Simulation summary

r²SCAN+rVV10 run on C12H22N4O10 (P-1, triclinic) finished: occupation n_2p per N atom = 3.6, mean energy of the filled nitrogen 2p states measured from the valence band edge = -6.17 eV
HSE06 hybrid DFT run on CoScTe (F-43m) finished: computed E_g (direct) = 1.71 eV